Simulation summary

At the r2SCAN+U level, the nickel cobalt fluoride NiCoF5 (#5) shows a unit-cell volume of 316.1 Å³ and a number of atoms in the cell of 28.
At the r²SCAN level, intermetallic Nb3Mo (#225) shows a unit-cell volume of 276.6 Å³ and a number of formula units Z of 4.
At the MACE-MPA-0 (machine-learned potential) level, intermetallic Ti4IrRh (#123) shows a unit-cell volume (Z = 1) of 92.00 Å³.
According to LDA, MnAl (Pm-3m) has a unit-cell volume (Z = 1) of 23.70 Å³.
At the r²SCAN level, intermetallic V3Rh4Cu (#51) shows a unit-cell volume (Z = 2) of 212.2 Å³.
At the rVV10 level, HfZrSe3Te (P3m1) shows a unit-cell volume of 163.5 Å³ and a number of atoms in the cell of 6.
According to GGA-PBEsol, NiPbF6 (R-3) has a unit-cell volume (hexagonal axes) of 323.1 Å³ and a number of formula units Z of 3.
According to r²SCAN, Li12Cd6In (R-3) has a unit-cell volume (hexagonal axes, Z = 3) of 1053 Å³ and a volume per atom of 18.47 Å³.
According to GGA-PBEsol, intermetallic Ag3Cu2NiSn2 (#38) has a unit-cell volume (16 atoms) of 254.0 Å³.
According to MACE-MPA-0 (machine-learned potential), ordered In0.5Ga0.5AlO3 (#8) (remark: doubtful: it relaxed to a cell whose proportions differ from the given one's by over 8%) has a unit-cell volume (20 atoms) of 219.2 Å³ and a volume per atom of 10.96 Å³.
At the r2SCAN+D3(BJ) level, ordered TiReS0.5Se3.5 (#156) shows a unit-cell volume of 251.8 Å³, a number of atoms in the cell of 12 and a volume per atom of 20.98 Å³.
At the MACE-MPA-0 (machine-learned potential) level, Zr2GeSiO8 (I-4) shows a unit-cell volume of 253.8 Å³ and a number of formula units Z of 2.
According to r2SCAN+rVV10, LaCF (C2/m) has a unit-cell volume of 196.4 Å³ and a number of atoms in the cell of 12.
According to HSE, InAsF6 (R-3) has a unit-cell volume (hexagonal axes) of 396.8 Å³ and a number of atoms in the cell of 24.
According to LDA, intermetallic CsNa2Bi (#59) has a unit-cell volume (Z = 2) of 300.5 Å³.
At the r²SCAN level, intermetallic CaIr3 (#194) shows a unit-cell volume (Z = 6) of 420.5 Å³.
According to r2SCAN+rVV10, ordered RuTe0.25Se1.75 (#146) has a unit-cell volume (hexagonal axes) of 653.4 Å³, a number of atoms in the cell of 36 and a volume per atom of 18.15 Å³.
At the PET-OMAD-S+D3(BJ) (machine-learned potential) level, ordered Sc0.5In0.25Ga0.25N (#12) shows a unit-cell volume (16 atoms) of 173.4 Å³.
At the MACE-MPA-0 (machine-learned potential) level, intermetallic CoPtSn4 (#123) shows a unit-cell volume of 129.6 Å³ and a number of formula units Z of 1.
At the LDA level, the gallium aluminum nitride Ga5AlN6 (#156) shows a unit-cell volume (12 atoms) of 131.5 Å³.
At the r²SCAN level, Na2OsF7 (P-1) shows a unit-cell volume of 908.4 Å³ and a number of atoms in the cell of 60.
At the r²SCAN level, BaRu3O9 (P21/m) shows a unit-cell volume of 333.6 Å³ and a number of atoms in the cell of 26.
At the HSEsol level, AsK3S11Ta2 (#9) shows a unit-cell volume of 1673 Å³, a number of atoms in the cell of 68 and a volume per atom of 24.61 Å³.
According to r²SCAN, intermetallic Mo3Rh4Co (#35) has a unit-cell volume of 224.3 Å³ and a number of atoms in the cell of 16.
At the r2SCAN+rVV10 level, ClF3Ge2 (#19) shows a unit-cell volume (24 atoms) of 442.3 Å³.
At the r²SCAN level, ordered Ba0.5Sr0.5CaSn (#31) shows a unit-cell volume of 439.7 Å³ and a number of atoms in the cell of 12.
According to PET-OMat-S (machine-learned potential), intermetallic Sr2PtZn3Ga4 (#115) has a unit-cell volume (Z = 1) of 208.9 Å³.
At the GGA-PBE level, KLiH2Te2 (Pm) shows a unit-cell volume (6 atoms) of 173.0 Å³.
At the GGA-PBEsol level, Cd8MgS2Se4SnTe4 (#10) shows a unit-cell volume of 474.7 Å³ and a number of formula units Z of 1.
According to r²SCAN, Rb4KPd3F12 (Im-3m) has a unit-cell volume (40 atoms) of 670.8 Å³ and a volume per atom of 16.77 Å³.
According to r2SCAN+U, BaFe2O8P2 (#152) has a unit-cell volume (Z = 3) of 595.5 Å³.
According to SevenNet-0 (machine-learned potential), K2NiF4-type F4K2Mn has a unit-cell volume (14 atoms) of 242.7 Å³.